Y₂CrN₄ (#11) | r²SCAN | distance to the next valence band: 0.48 eV
Ca3La2Sn4 (P21/c), 119Sn Mössbauer spectrum | r²SCAN | mean isomer shift against CaSnO3 or SnO2: 1.89 mm/s